First-principles data

## CoAl2 (Fm-3m)
SCAN results
volume of the unit cell (12 atoms): 174.8 Å³

## ordered Y3Al0.5Ga0.5N (Fm-3m)
vdW-DF-cx results
unit cell volume (40 atoms): 846.3 Å³

## Ru7B3 (P6_3mc)
DFT-LDA results
unit cell volume: 219.8 Å³
number of formula units Z: 2

## In2GaAl2B3P8 (P222)
r2SCAN meta-GGA results
unit cell volume (16 atoms): 287.1 Å³

## EuNbO4 (P2/c)
r2SCAN meta-GGA results
unit cell volume: 145.3 Å³
number of atoms in the cell: 12

## Ti4C3O (R-3m)
DFT (PBEsol) results
conventional cell volume (hexagonal axes, Z = 3): 237.1 Å³

## ZrSi3CGe3 (R3m)
r2SCAN+SOC results
unit cell volume (hexagonal axes, 24 atoms): 477.1 Å³

## C16H22Br6F2N2Si (P-1)
DFT-LDA results
unit cell volume: 535.8 Å³
number of atoms in the cell: 49

## LiAlO2 (P4_12_12)
MACE-MPA-0 (machine-learned potential) results
unit cell volume: 174.9 Å³
number of atoms in the cell: 16

## NbRu3 (R-3m)
r2SCAN meta-GGA results
conventional cell volume (hexagonal axes): 174.1 Å³
number of atoms in the cell: 12
volume per atom: 14.51 Å³

## orthorhombic perovskite SrHfO3 (Pnma)
BLYP results
unit cell volume: 286.4 Å³
number of atoms in the cell: 20
volume per atom: 14.32 Å³

## GeTe2 (I-42d)
r2SCAN+rVV10 results
cell volume (12 atoms): 407.9 Å³

## SrMg3Al8 (P3m1)
r2SCAN meta-GGA results
unit-cell volume: 237.0 Å³
number of formula units Z: 1

## PdPtAgZn (I4/mmm)
AM05 results
volume of the conventional unit cell: 235.0 Å³
number of formula units Z: 4

## In (R-3m)
DFT-LDA results
volume of the conventional unit cell (hexagonal axes): 74.38 Å³
number of atoms in the cell: 3
volume per atom: 24.79 Å³

## UNbO5 (C2/m)
r2SCAN meta-GGA results
cell volume V: 446.0 Å³
number of atoms in the cell: 28
volume per atom: 15.93 Å³

## Ca6Pb2ON (Fm-3m)
revTPSS results
unit-cell volume (40 atoms): 926.0 Å³
volume per atom: 23.15 Å³

## Si6C5Ge (Cm)
PET-OMAD-S (machine-learned potential) results
conventional cell volume (24 atoms): 282.1 Å³

## AgCuIn4 (I422)
SevenNet-0 (machine-learned potential) results
volume of the unit cell (12 atoms): 263.8 Å³
volume per atom: 21.99 Å³

## hcp Cr
DFT (PBEsol) results
volume of the unit cell (2 atoms): 22.92 Å³

## K6TaNbSe16 (C2)
MACE-MPA-0 (machine-learned potential) results
cell volume: 1517 Å³
number of formula units Z: 2

## In5As2Sb3 (Imm2)
DFT (PBEsol) results
unit cell volume: 638.4 Å³
number of formula units Z: 2
volume per atom: 31.92 Å³

## In5GaAl2N8 (Pm)
DFT (PBE) results
volume of the unit cell: 222.9 Å³
number of formula units Z: 1
volume per atom: 13.93 Å³

## ZrCrB (P4/nmm)
SevenNet-0 (machine-learned potential) results
volume of the conventional unit cell (Z = 2): 78.10 Å³